Calculated properties

According to r2SCAN, Na3Cd2RuO6 in C2/m has a b-axis hole effective mass of 2.9 m0, a hole mass 3° off the a-axis of 5.7 m0 and a hole effective mass at 3° from the normal to the ab plane of 18 m0.

According to r2SCAN+rVV10, Rb2ReBr5F in I4mm, No. 107 has an electron DOS effective mass of 9.6 m0, an electron effective density of states (Nc) at 300 K of 7.5e+20 per cm³, an energy separation to the next conduction band of the same spin of 0.13 eV, a hole effective mass of 2.4 m0, a DOS effective mass m*_DOS (holes) of 3.4 m0 and an effective density of states in the valence band at 300 K of 1.6e+20 per cm³.

At the r2SCAN level, Ti3Zn2Al4 in C2/m shows a PDOS(E_F) of titanium 3d orbitals per eV per atom of Ti of 0.92, a PDOS(E_F) of zinc 3d orbitals per eV per atom of Zn of 0.014 and a PDOS(E_F) of aluminum 3p orbitals per eV per atom of Al of 0.099.

According to HSE06, substitutional Bi on the Si site in amorphous Si0.4N0.4O0.2 (remark: this method failed its lab check in oxides; a learned potential made the glass) has a SD of the (+1/0) level above E_V over sites of 0.79 eV, a SD of the (0/-1) level above E_V over sites of 0.65 eV, a SD of the (-1/-2) level above E_V over sites of 0.65 eV and a SD of the (+1/-1) level above E_V over sites of 0.55 eV.

At the r2SCAN level, V12AuAl3 in Pmmm, No. 47 shows a logarithmic volume derivative of the magnetic moment of 6.97 and a bulk modulus B of 132 GPa.

At the r2SCAN+rVV10 level, hexagonal Pd2Si (11-21) on a perovskite YScO3 (110) substrate (remark: this method failed a lab check: work of separation) shows a W_sep of 1.35 J m⁻².

According to HSE06, B2 RuAl in Pm-3m, No. 221 (ε_biax = +0.5% in the (110) plane) has a D(E) averaged from about 0.2 eV below to about 0.2 eV above E_F of 0.637 states/eV per atom and a Fermi velocity averaged over the Fermi surface of 6.656 10⁵ m/s.

At the r2SCAN level, Ti3MoAs4 in P-3m1, No. 164 shows a plasma energy of 1.88 eV, a square root of the mean-square Fermi velocity of 2.17 ×10⁵ m/s, an interconnect figure of merit ρλ of 32.7 ×10⁻¹⁶ Ω m², a minimum plasma energy ħω_p of 1.33 eV, a largest principal plasma frequency of 2.10 eV and a product of resistivity and electron mean free path along the most favourable axis of 27.1 ×10⁻¹⁶ Ω m².

At the r2SCAN level, K2Li2SrF7 in C2/m shows an electron effective mass m* of 29.00 m0.

According to HSE06, Ti3Si4C7 in R3m, No. 160 (ε_biax = +1.6% in the (0001) plane) has a theoretical electronic band gap of 1.60 eV.

According to r2SCAN, the (0 1 0) facet of Nb3AlC in Cmcm, No. 63 (Al-terminated, with 2 Nb beneath) has a direction-averaged surface stress (tensile positive) of 1.5 N/m.

According to r2SCAN, Y2C deposited on AlN (0001) has an interface energy per unit area of 0.97 J m⁻².

At the HSE06 level, p-type carriers in CsNdO2 in P63/mmc, No. 194 shows a S at carrier concentration 1e+18 cm⁻³ and T = 300 K of 715 μV/K, a S at carrier concentration 1e+19 cm⁻³ and T = 300 K of 518 μV/K, a S at carrier concentration 1e+20 cm⁻³ and T = 300 K of 333 μV/K and a S at carrier concentration 1e+21 cm⁻³ and T = 300 K of 184 μV/K.

According to r2SCAN+U+rVV10, NiCl6F2 in C2/m, No. 12 has a PDOS(E_F) of nickel 3d orbitals per eV per atom of Ni of 0.31, a PDOS(E_F) of chlorine 3p orbitals per eV per atom of Cl of 0.31 and a PDOS(E_F) of fluorine 2p orbitals per eV per atom of F of 0.22.

At the HSE06 level, BaSn2O3 in C2, No. 5 shows a theoretical electronic band gap of 2.44 eV.

According to r2SCAN, La3IrIn2 in Cmmm, No. 65 has a ρλ along the worst axis of 29.2 ×10⁻¹⁶ Ω m².

At the r2SCAN level, TiTa in P4/mmm shows a DOS at E_F with SOC of 1.40 per eV per atom and a cohesive energy E_c including the spin-orbit interaction of 6.01 eV atom⁻¹.

At the r2SCAN+rVV10 level, RbKTe in Pnma, No. 62 shows an electric field gradient (EFG) V_zz at rubidium nuclei of 2.43 ×10²¹ V/m², a η_Q(Rb) of 0.15, a magnitude of the Rb quadrupole coupling constant of 7.85 MHz, a highest pure quadrupole resonance frequency of rubidium of 3.94 MHz, an electric field gradient (EFG) V_zz at potassium nuclei of -0.89 ×10²¹ V/m² and a η_Q(K) of 0.63.

According to r2SCAN+rVV10 shifted to the HSE06 gap, Li2Al2Te3Se in C2, No. 5 has a refractive index at 589 nm for light polarized along b of 2.49, a n at 589 nm along the indicatrix axis 26° from the crystallographic c axis of 2.49 and a refractive index at 589 nm for light polarized at 54° to a of 2.53.

According to r2SCAN, CuInSn in P4/nmm has an atomic volume of 21.4 Å3/atom.

According to r2SCAN and r2SCAN+rVV10, W3Se2S4 in P-6m2, No. 187 has a max. EO coefficient r_ij of 0.34 pm/V, a maximum electro-optic figure of merit n³r of 16.4 pm/V and a maximum n³r/ε with ε along the applied field of 1.26 pm/V.

At the r2SCAN level, amorphous AlSiOxNy (Al:Si = 76:24, O:N = 80:20) (remark: a learned potential made the glass) shows an ε(0) of 8.297.

According to HSE06, K2CdPH in P21/m, No. 11 has a theoretical direct band gap of 2.10 eV and a theoretical E_g^SOC of 2.06 eV.

According to r2SCAN, Ti2Ni2InBi in I-42d, No. 122 has an electron effective mass m* of 0.94 m0.

According to r2SCAN, Hf2Co3CuAl2 in P3m1, No. 156 has a number of 3p electrons per aluminum atom in filled states of 2.5 and an occupied Al 3p band center relative to the Fermi level of -3.03 eV.

According to r2SCAN, Y2Ni3CuSi4 in P-4m2, No. 115 has an atomic volume of 14.8 Å3/atom.

At the r2SCAN+D3(BJ) level, an atomically thin sheet of CdBr2 (bilayer, one layer rotated by 180°, Br directly above Br) shows a valence band maximum below the vacuum level of 7.58 eV.

According to PBEsol, A15 Nb3Si (+0.5% [110] uniaxial strain) has a D(E) averaged from about 0.2 eV below to about 0.2 eV above E_F of 1.316 states/eV per atom, an E_strain of 0.283 meV atom⁻¹ and a stress along the uniaxial loading direction (positive for tension) of 1.063 GPa.

At the PBEsol level, Cd5ZnS3Te3 in Cm, No. 8 shows an E_f of -0.50 eV atom⁻¹.

At the r2SCAN level, CdInGaSe2Te2 in C2, No. 5 (at 3 gigapascals) shows a lowest ω_opt(Γ) (< 0 if imaginary) of 48.85 cm^-1, a one-third of the trace of the high-frequency dielectric tensor of 7.770 and an orientationally averaged refractive index in the long-wavelength limit of 2.787.

At the r2SCAN level, Cu4Ga3 in R-3 shows an atomic volume of 13.0 Å3/atom.

According to r2SCAN, Au3Hg2In3Te8 in P-4, No. 81 has an atomic volume of 33.9 Å3/atom.